Q: What does HSE06, on the structure from r²SCAN, of the electrons alone, at long wavelengths give for NaGdMnTiO6 (Pc)?
A: The HSE06 birefringence is 0.021 and the index of refraction calculated with HSE06 is 2.414.